Computed values

crystal & space group & case & functional & distance from zinc to the furthest atom in its first coordination sphere [Å] & average lateral strain [%] \\
\hline
zinc metastannate (ZnSnO$_{3}$) & C2/m, No. 12 & -3% uniaxial strain along [001] & DFT (LDA) & 1.977 & 0.881 \\